Calculated properties

Free holes in Ag2HgSnTe3S [No. 8] was studied in HSE06+SOC, where its thermoelectric power at 900 K and a carrier density of 1e+18 cm⁻³ equals -80 uV/K, its thermoelectric power at 900 K and a carrier density of 1e+19 cm⁻³ equals 366 uV/K, its thermoelectric power at 900 K and a carrier density of 1e+20 cm⁻³ equals 262 uV/K and its thermoelectric power at 900 K and a carrier density of 1e+21 cm⁻³ equals 126 uV/K. Within r²SCAN, Fe3SnGe [No. 166] is found to have an on-site magnetic moment m_Fe of 2.57 μ_B, an on-site magnetic moment m_Sn of -0.08 μ_B and an on-site magnetic moment m_Ge of -0.16 μ_B. Ti5Ge2Sb [I4/mcm] was studied in r²SCAN, where its ρλ figure of merit along the worst transport axis equals 19.6 ×10⁻¹⁶ Ω m². Zr6TiGa2 [No. 189] was studied in r²SCAN, where its small-sphere absorption in water over the 400–700 nm range equals 14 μm²/μm³ and its small-sphere absorption in water over the 700–1350 nm range equals 4.3 μm²/μm³.